First-principles data

NiGeO3 (space group C2/m, monoclinic) | r2SCAN+U | conventional cell volume: 214.0 Å³ | number of formula units Z: 4
AgAu2Sn (space group Pmm2) | LDA | unit cell volume: 142.6 Å³ | number of formula units Z: 2 | volume per atom: 17.83 Å³
ThNi7 (space group P-3m1, trigonal) | r²SCAN | unit-cell volume (56 atoms): 724.1 Å³
GeBiTe3 (space group R-3, rhombohedral) | LDA | cell volume (hexagonal axes): 958.5 Å³ | number of formula units Z: 6 | volume per atom: 31.95 Å³
Sr2ScAgO6 (space group Fm-3m, cubic) | MACE-MPA-0 (machine-learned potential) | unit cell volume (40 atoms): 539.2 Å³ | volume per atom: 13.48 Å³
β-indium monochloride | PBE | volume of the conventional unit cell: 250.7 Å³ | number of atoms in the cell: 8
SiTiN2F2 (space group Cmmm, orthorhombic) | PBE+D3(BJ) | volume of the conventional unit cell (12 atoms): 131.6 Å³
ZrRhGa (space group P63/mmc) | HSE06 | unit-cell volume (Z = 2): 97.76 Å³ | volume per atom: 16.29 Å³
NaGeO6I (space group P312, trigonal) | LAK | volume of the unit cell: 110.4 Å³ | number of atoms in the cell: 9
InGa2Sb3 (space group P6_3mc, hexagonal) | r²SCAN | unit-cell volume: 371.8 Å³ | number of atoms in the cell: 12
Fe8GaGe2 (space group Immm, orthorhombic) | PBEsol (remark: doubtful: it relaxed to a cell whose proportions differ from the given one's by over 8%) | conventional cell volume: 265.9 Å³ | number of formula units Z: 2
Ti2NbVO8 (space group C2/m, monoclinic) | CHGNet 0.3.0 (machine-learned potential) | volume of the unit cell: 267.7 Å³ | number of formula units Z: 2
TaAs (tantalum monoarsenide) (space group I4_1md, tetragonal) | LDA | unit-cell volume (Z = 4): 132.9 Å³ | volume per atom: 16.61 Å³
3R graphite (carbon) | LDA | unit cell volume (hexagonal axes, 6 atoms): 51.77 Å³ | volume per atom: 8.628 Å³
BiSbSTe2 (space group R3m) | PBE+D3(BJ) | volume of the unit cell (hexagonal axes): 442.1 Å³ | number of formula units Z: 3 | volume per atom: 29.47 Å³
TiWRuC (space group P-6m2, hexagonal) | WC | cell volume (8 atoms): 100.4 Å³
Pt5GaAs (space group P4/mmm, tetragonal) | OFR2 | unit cell volume: 109.2 Å³ | number of atoms in the cell: 7
CsLiTa2O6 (space group Pmm2, orthorhombic) | MACE-MPA-0 (machine-learned potential) (remark: doubtful: it relaxed to a cell whose proportions differ from the given one's by over 8%) | cell volume: 200.6 Å³ | number of formula units Z: 1
Ge2CO6 (space group C222) | LDA | unit cell volume (18 atoms): 225.6 Å³
fcc platinum | PBEsol | conventional cell volume (4 atoms): 60.21 Å³
Cd2MgTe3 (space group I-4m2, tetragonal) | PET-OMat-S (machine-learned potential) | unit-cell volume: 428.6 Å³ | number of atoms in the cell: 12
ErCl3 (erbium trichloride) (space group C2/m, monoclinic) | optB86b-vdW | conventional cell volume (16 atoms): 465.0 Å³
LaPdRuSn2 (space group I-4m2) | PBE | conventional cell volume: 228.1 Å³ | number of atoms in the cell: 10 | volume per atom: 22.81 Å³
KPuO3 (space group Pm-3m, cubic) | r2SCAN+U | cell volume V: 77.55 Å³ | number of formula units Z: 1